| compound | symmetry | system | method | remark | result |
|---|---|---|---|---|---|
| cubic Y2O3 | - | O 1s core electrons | HSE06 | - | binding energy from the valence band top 525.99 eV |
| ordered GaP0.4As0.4Sb0.2 | I-4m2 | - | GFN1-xTB (tight binding) | - | lowest optical phonon at the zone centre (negative if imaginary) 35.61 cm⁻¹ |
| SiP2O7 | P6_3/m | - | r2SCAN | - | strongest infrared line 1144 cm-1; strongest infrared line's intensity 3455 km/mol; total infrared intensity 9856 km/mol; highest polar longitudinal frequency 1292 cm-1 |
| Pt-Al compound Pt3Al | Pm-3m | -2.25% uniaxial deformation along [111] | HSE06 | - | lowest optical phonon at the zone centre (negative if imaginary) 100.3 cm⁻¹ |
| CdCuAgSiTe4 | I-4 | ε_biax = +2% in the (110) plane, all other strains zero | HSE06 | - | lowest optical phonon at the zone centre (negative if imaginary) 40.01 cm⁻¹ |
| ordered Sr0.25Ca0.75HfO3 | Pm | hafnium on the calcium site (HfCa), under growth conditions most conducive to the defect, on the 1a site at (0.48, 0, 0.51) | r²SCAN with HSE06 band edges | further charges may be stable | formation energy with Fermi level at valence band top (charge +2) -8.14 eV; formation energy with Fermi level at valence band top (charge +1) -2.77 eV; formation energy with Fermi level at valence band top (charge 0) 3.04 eV |
| Li2PdO2 | Immm | Li on Pd's site, in the growth that favours it most | r²SCAN with HSE06 band edges | further charges may be stable | formation energy with Fermi level in mid gap -0.11 eV |
| monoclinic HfO2 | P21/c | N on O's site next to interstitial F | r2SCAN | N_O–F_i(+2) can rearrange into a lower defect; the host may rearrange around N_O–F_i(+2); N_O–F_i(0) can rearrange into a lower defect; N_O–F_i can rearrange into a lower defect | transition level above valence band (+2/0) 1.00 eV |